Q: What does r²SCAN, with independent particles give for Mn12Ge5 in #155?
A: The 248 nm k value of the film is 2.17 and the thin-film refractive index (n) at λ = 248 nm is 2.14.